Sr2GaNbO6 (strontium gallium niobium oxide) in I4/m, Pr incorporated on the Sr sublattice (Pr_{Sr}) by r2SCAN with HSE06 band edges (remark: further charges may be stable) → luminescence band width at 300 K for capture of a hole by the defect with charge 0 0.66 eV
In2AlAs3 (indium aluminum arsenide) in I-4m2, In vacancy (V_{In}) by r2SCAN+rVV10 with HSE06 band edges (remark: further charges may be stable) → luminescence band width at 300 K for capture of a hole by the defect with charge -1 0.27 eV
layered hexagonal MgMoN2, antisite Mo on the N sublattice (Mo_{N}) by r2SCAN with HSE06 band edges → full width at half maximum of the emission band at 300 K for electron capture at charge 0 0.24 eV
zircon scandium orthovanadate, Si incorporated on the vanadium sublattice (Si_{V}) by HSE06 (remark: further charges may be stable) → full width at half maximum of the emission band at 300 K for electron capture at charge 0 0.73 eV